Within PBEsol+DMFT, Mo₂Co₃Ag (space group P-6m2, No. 187) (in the Mo₂Co₃Ni lattice) is found to have a γ_el of 22.716 mJ/(mol K²).
Within r²SCAN+rVV10, C₁₀H₆Cl₆N₂Zn (space group P-4b2, No. 117) is found to have a phonon entropy at 50 K of 52 J/(mol K), a phonon entropy at 100 K of 138 J/(mol K), a phonon entropy at 200 K of 280 J/(mol K), a phonon entropy at 298 K of 392 J/(mol K), a phonon entropy at 600 K of 660 J/(mol K) and a phonon entropy at 1000 K of 910 J/(mol K).